| Compound | Symmetry | System | Theory | Remark | Result | measured |
|---|---|---|---|---|---|---|
| Ca2Pd4Ga3Ge | P-4m2 | - | r²SCAN | - | imaginary part of the interband dielectric function at 0.5 eV 86; imaginary part of the interband dielectric function at 0.75 eV 60; imaginary part of the interband dielectric function at 1 eV 40; imaginary part of the interband dielectric function at 1.25 eV 34; imaginary part of the interband dielectric function at 1.5 eV 23; imaginary part of the interband dielectric function at 2 eV 11 | - |
| TiTaCo2Ge2 | P4mm | on the lattice of TiTaV2Ge2 | SevenNet-0 (machine-learned potential) | - | lowest ω$_{opt}$(Γ) (< 0 if imaginary) 87.50 cm⁻¹ | - |
| Ba$_{3}$Ga$_{2}$Si$_{4}$ | C2/m, monoclinic | - | r²SCAN | - | ΔH$_{f}$ -0.5 eV per atom | - |
| LaRh3Si2 | Imma | dilute As solute | r²SCAN | it replaces Si; with a chemical potential of -2.19 eV for the replaced atom | solution energy E$_{sol}$ (elemental solute reference) -1.46 eV | - |
| SrGe$_{2}$P$_{2}$ | P4$_{2}$mc, tetragonal | T = 300 K | r²SCAN | - | intragranular κ$_{lat}$ along the a axis (grain size 100 nm) 1.1 W/m-K; κ$_{L}$ along b in a single 100 nm grain 1.1 W/m-K; κ$_{L}$ along c in a single 100 nm grain 1.0 W/m-K | - |
| C6H2O2N2Cl2 | P-1 | - | r²SCAN+rVV10 shifted to the HSE06 gap | - | refractive index n (λ → ∞) 1.98; high-frequency relative permittivity 3.91; refractive index at 589 nm 2.20; birefringence in the long-wavelength limit 0.815; birefringence at 589 nm 1.251; direct absorption onset at α = 1 μm⁻¹ 2.55 eV | - |
| CaZnBr$_{2}$ | R-3m, rhombohedral | - | GGA-PBEsol | - | bulk modulus 8 GPa | - |
| GaAlS$_{3}$ | C2/m, monoclinic | - | r²SCAN+rVV10 | - | E$_{exf}$ 17.7 meV/Å²; energy cost per atom of exfoliating a layer 38 meV per atom; single-layer ionisation potential 7.10 eV; monolayer electron affinity 4.60 eV | - |
| magnesium scandium selenide spinel | - | scandium antisite on the magnesium site ($\mathrm{Sc_{Mg}}$) | r²SCAN with HSE06 band edges | - | (+1/0) charge transition level above the VBM 2.00 eV; donor ionization energy (+1/0) 0.03 eV | - |
| La$_{2}$AgIn$_{3}$ | P3m1, trigonal | - | r²SCAN | metallic, and in good metals electrons carry most of the heat | B/G ratio 1.64; longitudinal sound velocity 3.81 km/s; shear-wave speed c$_{s}$ 2.21 km/s; Debye velocity 2.45 km/s; Debye temperature T$_{D}$ 241 K; minimum lattice thermal conductivity κ$_{min}$ 0.50 W/m-K | - |
| L12 Pt$_{3}$Ag | - | - | GGA-PBEsol | - | ΔH$_{f}$ 0.0 eV per atom | - |
| Sr$_{3}$Ni$_{2}$O$_{5}$ | Immm, orthorhombic | - | r²SCAN+U | - | cell volume per atom 14 Å³ per atom | - |
| Cu2MnGaSe4 | I-42m | - | r²SCAN | without LO-TO splitting | top zone-centre optical mode 239 cm⁻¹ | - |
| Ta$_{3}$Cr$_{2}$Mo$_{4}$ | P-3m1, trigonal | uniaxial [1-100] strain of +1.5% | HSE | - | cell volume per atom 15 Å³ per atom | - |
| SnF4 | I4/mmm | - | GGA-PBE | - | ΔH$_{f}$ -2.4 eV per atom | formation enthalpy -1188 kJ/mol, or -2.463 eV/atom (298.15 K) |
| Pt$_{4}$SSe$_{3}$Te$_{4}$ | Pm, monoclinic | neutral selenium vacancy ($\mathrm{V_{Se}}$) (site 2 of 3), 24-atom supercell, elemental reference states | rev-vdW-DF2 | - | E$_{f}$ 1.6 eV | - |